DFT results

Within r2SCAN+rVV10, Sr5SeS4 (C2/m) is found to have an isochoric heat capacity (50 K) of 76 J/(mol K), an isochoric heat capacity (100 K) of 167 J/(mol K), an isochoric heat capacity (200 K) of 223 J/(mol K), an isochoric heat capacity (298 K) of 237 J/(mol K), an isochoric heat capacity (600 K) of 246 J/(mol K) and an isochoric heat capacity (1000 K) of 248 J/(mol K).